We ran DFT-r2SCAN on CoLa₂CaBa (P4/mmm, tetragonal) and found that its nearest-neighbour La–Co distance is 2.76 Å, its nearest-neighbour Ca–Co distance is 3.01 Å and its nearest-neighbour Ba–Ca distance is 3.90 Å.